r2SCAN+rVV10 run on orthorhombic RbZnScSe3 (space group Cmcm) finished: number of electrons in occupied 4p states per Rb atom = 6.0, rubidium 4p band centre (filled states only, valence band top at zero) = -10.70 eV, number of electrons in occupied 3d states per Zn atom = 10, zinc 3d band centre (filled states only, valence band top at zero) = -6.64 eV, number of electrons in occupied 3d states per Sc atom = 1.6, number of electrons in occupied 4p states per Se atom = 5.0
r2SCAN+rVV10 run on trigonal Pt2InTe3 (space group P-3m1) finished: abs. cross section per particle volume (small sphere in water, 400–700 nm) = 14 μm²/μm³, abs. cross section per particle volume (small sphere in water, 700–1350 nm) = 4.3 μm²/μm³
PBEsol+DMFT run on rhombohedral MnBiO (space group R-3m) finished: largest lasting magnetic moment of any d shell in the paramagnetic regime = 4.713 μ_B, largest instantaneous d-shell magnetic moment = 4.745 μ_B
r2SCAN+rVV10 run on monoclinic KGaTe2 (space group Cc) finished: formation energy = -0.8 eV per atom